Computed values

At the r²SCAN+rVV10 shifted to the HSE06 gap level, AsO₂ (#7) shows a static refractive index n(0) of 1.88, an ε_∞ of 3.54, a RI at 589 nm of 1.92, a long-wavelength Δn of 0.045, a birefringence Δn at 589 nm of 0.050 and a V-number of 34.